{"compound": "FeGa2O4", "space_group": "P21/m, no. 11", "method": "r2SCAN+U", "magnetic moment [μB per formula unit]": 0.00}
{"compound": "NiAs-type CrSb", "space_group": "P63/mmc", "method": "DFT-r2SCAN", "remark": "other calculations of this phase find no net moment", "magnetic moment [μB per formula unit]": 3.08}
{"compound": "MnSnF6", "space_group": "Fm-3m", "method": "DFT-r2SCAN", "remark": "not the ground state", "magnetic moment [μB per formula unit]": 5.00}
{"compound": "Mn2Fe4CoNi2Pd3", "space_group": "Pmm2, no. 25", "method": "DFT-PBEsol", "remark": "another spin order may be lower", "magnetic moment [μB per formula unit]": 22.20}
{"compound": "Li5In2Al3S10", "space_group": "C2, no. 5", "method": "DFT-r2SCAN", "magnetic moment [μB per formula unit]": 0.00}
{"compound": "YBi3O6", "space_group": "Fmm2", "method": "DFT-r2SCAN", "magnetic moment [μB per formula unit]": 0.00}
{"compound": "RbCu(SH)2", "space_group": "C2, no. 5", "method": "DFT-r2SCAN", "magnetic moment [μB per formula unit]": 0.00}
{"compound": "Ca3Y2Bi3", "space_group": "P63/mcm, no. 193", "method": "r2SCAN+rVV10", "magnetic moment [μB per formula unit]": 0.00}
{"compound": "LiCrH2O", "space_group": "Imm2, no. 44", "method": "DFT-r2SCAN", "magnetic moment [μB per formula unit]": 0.00}
{"compound": "CuCo2Pd", "space_group": "P4mm", "method": "LDA (VWN)", "remark": "another spin order may be lower", "magnetic moment [μB per formula unit]": 3.54}
{"compound": "Ba2Ni2TeIO12", "space_group": "P312, no. 149", "method": "r2SCAN+U", "remark": "the magnetic order is undecided", "magnetic moment [μB per formula unit]": 1.00}
{"compound": "In2GaAlSiTe4", "space_group": "P-3m1, no. 164", "method": "r2SCAN+rVV10", "magnetic moment [μB per formula unit]": 0.00}
{"compound": "Ni2Co4PdPt", "space_group": "Pm, no. 6", "method": "DFT-HSE06", "remark": "another spin order may be lower", "magnetic moment [μB per formula unit]": 10.93}
{"compound": "Fe2Co3Al", "space_group": "P2/m, no. 10", "method": "OFR2", "remark": "another spin order may be lower", "magnetic moment [μB per formula unit]": 9.82}
{"compound": "La2HgBi4", "space_group": "P-4m2", "method": "DFT-r2SCAN", "magnetic moment [μB per formula unit]": 0.00}
{"compound": "ScRu2Ge2", "space_group": "Pbcm", "method": "DFT-r2SCAN", "magnetic moment [μB per formula unit]": 0.00}
{"compound": "Al4GeC4", "space_group": "Pnnm, no. 58", "method": "DFT-r2SCAN", "magnetic moment [μB per formula unit]": 0.00}
{"compound": "TiV5W3Ag", "space_group": "Cmme", "method": "DFT-r2SCAN", "remark": "the magnetic order is undecided", "magnetic moment [μB per formula unit]": 0.00}
{"compound": "CuCr2S4", "space_group": "Fd-3m", "method": "DFT-r2SCAN", "magnetic moment [μB per formula unit]": 5.11}
{"compound": "KTbTe4", "space_group": "P4/nbm, no. 125", "method": "DFT-r2SCAN", "remark": "4f moments left out", "magnetic moment [μB per formula unit]": 0.00}
{"compound": "NaTiO2", "space_group": "Pmmn", "method": "DFT-r2SCAN", "magnetic moment [μB per formula unit]": 0.00}
{"compound": "MnRhAs", "space_group": "P63mc, no. 186", "method": "MS1", "remark": "another spin order may be lower", "magnetic moment [μB per formula unit]": 3.58}
{"compound": "MnNi5", "space_group": "Cmmm, no. 65", "method": "revTPSS", "magnetic moment [μB per formula unit]": 6.34}
{"compound": "Rb2InNp3O12", "space_group": "C2/m", "method": "DFT-r2SCAN", "magnetic moment [μB per formula unit]": 0.00}
{"compound": "BaSF", "space_group": "P4/nmm, no. 129", "method": "DFT-r2SCAN", "magnetic moment [μB per formula unit]": 0.00}
{"compound": "Ca3Y4F18", "space_group": "I-43m", "method": "DFT-r2SCAN", "magnetic moment [μB per formula unit]": 0.00}
{"compound": "Na2PdPtIn", "space_group": "Cc", "method": "r2SCAN+rVV10", "magnetic moment [μB per formula unit]": 0.00}
{"compound": "HfTi2VSe8", "space_group": "P2/m, no. 10", "method": "DFT-PBEsol", "remark": "another spin order may be lower", "magnetic moment [μB per formula unit]": 1.07}
{"compound": "NaCu2Ga8", "space_group": "I4/mmm, no. 139", "method": "DFT-r2SCAN", "magnetic moment [μB per formula unit]": 0.00}
{"compound": "LaBiNi2O6", "space_group": "P21/m", "method": "r2SCAN+U", "magnetic moment [μB per formula unit]": 0.00}
{"compound": "BaPtAl3", "space_group": "I4mm, no. 107", "method": "DFT-r2SCAN", "magnetic moment [μB per formula unit]": 0.00}
{"compound": "FeSiB", "space_group": "C2/m", "method": "DFT-r2SCAN", "magnetic moment [μB per formula unit]": 0.00}